Simulation summary

r2SCAN+rVV10 with HSE06 band edges predicts that a Na(110)/WS2(0001) Schottky contact (remark: this method failed a lab check: a barrier's change between two metals on one substrate) has an electron barrier of 0.42 eV and a hole barrier of 1.08 eV.